When NTa2 (space group P-31m) is calculated with PBEsol, the volume of the conventional unit cell is 117.9 Å³ and the number of atoms in the cell is 9.

We ran PET-OMAD-S (machine-learned potential) on AgAl2Au2CuIn2Te8 (space group C2) and found that its volume of the conventional unit cell is 975.9 Å³ and its number of atoms in the cell is 32.